Computed values

* strontium platinum germanide (SrPt4Ge12) (No. 204): PBEsol + spin-orbit coupling superconducting Tc (mu* = 0.10) 6.2 K, superconducting Tc (mu* = 0.16) 3.6 K
* intermetallic PdPt2Sn4 (No. 166): PBEsol + spin-orbit coupling superconducting Tc (mu* = 0.10) 0.25 K, superconducting Tc (mu* = 0.16) 0.00 K
* Hf2NbTe2 (I4/mmm): PBEsol + spin-orbit coupling superconducting Tc (mu* = 0.10) 0.15 K, superconducting Tc (mu* = 0.16) 0.00 K
* SrRh2P2 (I4/mmm): r2SCAN meta-GGA superconducting Tc (mu* = 0.10) 3.5 K, superconducting Tc (mu* = 0.16) 1.4 K
* intermetallic BaRh2Sn2 (No. 139): PBEsol + spin-orbit coupling superconducting Tc (mu* = 0.10) 0.00 K, superconducting Tc (mu* = 0.16) 0.00 K
* YPd2In (Fm-3m): r2SCAN meta-GGA superconducting Tc (mu* = 0.10) 1.9 K, superconducting Tc (mu* = 0.16) 0.88 K